Computed values

Calculations on B2 ruthenium aluminide (RuAl) with r²SCAN yield a mean linear thermal expansion coefficient at 300 K of 7.673 10⁻⁶/K, a mean Grüneisen parameter at 300 K of 1.816, a heat capacity at constant pressure at 300 K of 45.78 J/(mol K) and an entropy at 298.15 K of 50.18 J/(mol K).

Calculations on Gd3Co2Ge4 (C2/m) with r2SCAN+DMFT at 600 K with a fixed double counting yield a magnetic ions' share of the states at the poorer edge of the gap by DMFT, taken as 0 if there is no gap or a wide band sets it of 0.00 % and an electronic heat capacity coefficient by DMFT of 16.2 mJ/(mol K²).

With r²SCAN, we obtain for Cr3C (Cmcm) an energy above hull of 116 meV/atom, a cohesive energy of 4.41 eV/atom, a states at Fermi level of 0.74 per eV per atom, an unenhanced Sommerfeld coefficient of 6.96 mJ/(mol K²) and a density of 6.87 g/cm³.

With r2SCAN+rVV10, we obtain for amorphous Si50K30Na20 oxide (remark: a learned potential made the glass) a vibrational entropy at 300 K of 2.42 k_B per atom and a zero-point energy of 82.1 meV/atom.

Calculations on AuNiSb (F-43m) with PBEsol+DMFT yield an electronic heat capacity coefficient γ of 4.539 mJ/(mol K²).

Calculations on Mg3Zn3Ga (C2/m) with r²SCAN yield an energy above hull of 73 meV/atom, a cohesive energy of 1.86 eV/atom, a states at Fermi level of 0.29 per eV per atom, an unenhanced Sommerfeld coefficient of 4.83 mJ/(mol K²) and a density of 4.55 g/cm³.

With r²SCAN, we obtain for Bi2O2(SO4) (C2/c) a vibrational entropy (50 K) of 26.1 J/(mol K), a vibrational entropy (100 K) of 72.9 J/(mol K), a vibrational entropy (200 K) of 151.2 J/(mol K), a vibrational entropy (298 K) of 211.5 J/(mol K), a vibrational entropy (600 K) of 341.1 J/(mol K) and a vibrational entropy (1000 K) of 448.2 J/(mol K).

Calculations on TaCoGe (P4/nmm) with PBEsol+DMFT yield an electronic heat capacity coefficient γ of 3.312 mJ/(mol K²).